Computed values

- orthorhombic LiHf2N3 (Immm, no. 71): r2SCAN, Reuss's bound at 300 K r2SCAN Reuss-averaged bulk modulus at 300 K 188.8 GPa
- rhombohedral MgPdF6 (R-3, no. 148): r2SCAN, Reuss's bound at 300 K r2SCAN Reuss-averaged bulk modulus at 300 K 29.6 GPa
- spinel zinc cobaltite: r2SCAN, Reuss's bound at 300 K r2SCAN Reuss-averaged bulk modulus at 300 K 221.8 GPa